Calculated properties

Compound; Space group; Theory; Result
monoclinic PaHg2Tl2I6; C2/m; r2SCAN+rVV10; "me* at 5° from [101] 11 m0; me* at 5° from [10−1] 40 m0"
triclinic CsPtS2O8; P-1; r2SCAN; me* along a 2.9 m0
orthorhombic Sr2GeTe4; Ama2; r2SCAN+rVV10; "electron effective mass along c 0.27 m0; me* along a 0.30 m0; electron effective mass along the b axis 0.38 m0"
monoclinic Pu2AgTl3Se6; C2/m; r2SCAN+rVV10; "electron effective mass along the b axis 3.9 m0; me* along a 4.0 m0"
HfZr2Pt4Sb4; I-42m; r2SCAN; "ab-plane effective electron mass 0.24 m0; electron effective mass along c 0.98 m0"
orthorhombic Fe5CaO7; Cmcm; r2SCAN+U; "me* along a 17 m0; electron effective mass along the b axis 22 m0"
monoclinic C17H14ClNO; P21; r2SCAN+rVV10; "effective mass mn* for electrons 13° away from the a axis 5.4 m0; electron effective mass along the b axis 6.7 m0; electron effective mass at 13° from the normal to the ab plane 11 m0"
triclinic C26H36N4O8Zn; P-1; r2SCAN+rVV10; "effective electron mass along a direction 13° from [010] 9.8 m0; me* at 8° from [10−1] 22 m0"
triclinic C9H10O4; P1; r2SCAN+rVV10; "effective mass mn* for electrons 27° away from the a axis 2.0 m0; me* at 24° from [1−1−1] 4.8 m0; me* at 7° from [11−1] 6.0 m0"
triclinic C7H7KO6S; P-1; r2SCAN+rVV10; "effective mass mn* for electrons 9° away from the a axis 3.7 m0; effective electron mass at 19° to the b* axis 12 m0; electron effective mass at 12° from the normal to the ab plane 20 m0"
monoclinic AsPSe4; C2/c; r2SCAN+rVV10; "effective mass mn* for electrons 13° away from the a axis 0.50 m0; electron effective mass at 13° from the normal to the ab plane 1.2 m0; electron effective mass along the b axis 2.4 m0"
Sm2Ta2O7Cl2; C2/m; r2SCAN; "electron effective mass along the b axis 1.1 m0; effective electron mass at 2° to the c direction 3.9 m0"
monoclinic HfCu2Te2Se; C2/m; r2SCAN; "electron effective mass along the b axis 0.38 m0; electron mass in a direction 8° away from the perpendicular to the b–c plane 1.4 m0; effective electron mass at 8° to the c direction 3.4 m0"
monoclinic ScYTl2Te4; P2/m; r2SCAN+rVV10; "me* along a 0.54 m0; electron effective mass along the b axis 0.64 m0; electron effective mass perpendicular to the ab plane 24 m0"
monoclinic UCaK2Te4; P2/m; r2SCAN+rVV10; "effective electron mass at 17° to the c direction 4.4 m0; electron mass in a direction 17° away from the perpendicular to the b–c plane 7.8 m0; electron effective mass along the b axis 7.8 m0"
monoclinic SnLaCsSe3; P21/m; r2SCAN+rVV10; "electron effective mass along the b axis 0.17 m0; effective mass mn* for electrons 3° away from the a axis 1.6 m0; electron effective mass at 3° from the normal to the ab plane 4.3 m0"